First-principles data

Sc4MoB4O3 (P-3m1)
functional: r2SCAN
cell volume V (12 atoms): 121.4 Å³

TlCu2La2 (#65)
functional: PBE
cell volume (10 atoms): 250.6 Å³
volume per atom: 25.06 Å³

YTe2Se (#63)
functional: r2SCAN+rVV10
unit cell volume (16 atoms): 445.4 Å³

MnAl (#221)
functional: PBEsol
remark: not the ground state
unit cell volume: 24.67 Å³
number of formula units Z: 1
volume per atom: 12.34 Å³

Al5In3As8 (#156)
functional: PET-MAD-S 1.6 (machine-learned potential)
unit-cell volume: 398.8 Å³
number of formula units Z: 1

ordered Na0.25Li0.75O (#12)
functional: PBEsol
volume of the unit cell: 303.3 Å³
number of atoms in the cell: 32

InCdIr (#15)
functional: r2SCAN+rVV10
unit-cell volume: 213.7 Å³
number of formula units Z: 4

CoSeO4·5H2O (#2)
functional: r2SCAN+rVV10
conventional cell volume (42 atoms): 367.5 Å³